Calculated properties

crystal  symmetry  theory  result
InAlS3  R-3  SevenNet-0 (machine-learned potential)  volume of the conventional unit cell (hexagonal axes, Z = 6) 602.6 Å³
TlAgThSe3 (thallium silver thorium selenide)  #63  r2SCAN+rVV10  volume of the conventional unit cell 667.0 Å³; number of atoms in the cell 24
intermetallic Zr5Bi4  #193  r2SCAN  unit cell volume (Z = 2) 430.7 Å³; volume per atom 23.93 Å³
intermetallic AlW3  #71  MS1  conventional cell volume 123.2 Å³; number of atoms in the cell 8
CsCd4As3  P-43m  r2SCAN  cell volume V (8 atoms) 265.4 Å³; volume per atom 33.18 Å³
BeAlB (beryllium aluminum boride)  #216  AM05  cell volume V (Z = 4) 120.8 Å³
Ta3Si5C8  #156  PET-OMat-S (machine-learned potential)  cell volume (Z = 1) 191.1 Å³; volume per atom 11.94 Å³
NbMo3Al4  I4mm  TM  unit cell volume 249.2 Å³; number of atoms in the cell 16
Cd2SSe  R3m  PBE  unit cell volume (hexagonal axes) 339.8 Å³; number of formula units Z 3; volume per atom 28.32 Å³
Li2HgS2 (lithium mercury sulfide)  #12  r2SCAN  unit cell volume (Z = 4) 453.2 Å³; volume per atom 22.66 Å³
ordered Zr0.5Ti1.5As  #139  PBEsol  unit cell volume 393.1 Å³; number of atoms in the cell 24
Gd3GaC (gadolinium gallium carbide)  #221  PBEsol  cell volume V (Z = 1) 113.5 Å³
K3SnSb3 (potassium tin antimonide)  #8  r2SCAN+rVV10  conventional cell volume (14 atoms) 521.9 Å³
GeSe  P63/mmc  PBEsol  unit cell volume 87.52 Å³; number of atoms in the cell 4
intermetallic VFe5  #65  PET-OMat-S (machine-learned potential)  volume of the unit cell (12 atoms) 140.0 Å³
HfTi5O6 (hafnium titanium oxide)  #174  PET-OMat-S (machine-learned potential)  unit cell volume 130.5 Å³; number of formula units Z 1
intermetallic Cu2AgSn  #187  PBE  unit cell volume 73.19 Å³; number of formula units Z 1
D0a Ni3Nb  -  r2SCAN  cell volume (Z = 2) 96.32 Å³
SrCaSi (strontium calcium silicide)  #62  PBEsol  conventional cell volume 352.5 Å³; number of formula units Z 4
GaAlSb2  P-4m2  r2SCAN+rVV10  cell volume 115.4 Å³; number of atoms in the cell 4
ZrRh5  Cmmm  PBEsol  volume of the unit cell 173.9 Å³; number of formula units Z 2
intermetallic Rh36IrSn23  #146  PBEsol  conventional cell volume (hexagonal axes) 3148 Å³; number of formula units Z 3; volume per atom 17.49 Å³
intermetallic CrReFeAl  #47  r2SCAN  volume of the unit cell (4 atoms) 49.74 Å³
intermetallic CaMgLi  #107  HSE12s  unit-cell volume (Z = 2) 169.1 Å³